Simulation summary

Q: What does DFT-r2SCAN give for Ca₃Li₄N₆Si₂ (C2/m, monoclinic) (absolute temperature 300 K)?
A: The lattice thermal conductivity κ_L is 4.3 W/m-K, the lattice thermal conductivity κ_pure of isotopically pure material is 4.4 W/m-K, the lattice thermal conductivity of a polycrystal with 100 nm grains is 3.5 W/m-K, the lattice thermal diffusivity (D_lat) is 1.7 mm²/s, the C_V is 2.60 MJ/(m³ K) and the heat-capacity-weighted anharmonic phonon linewidth as a percentage of frequency is 2.3.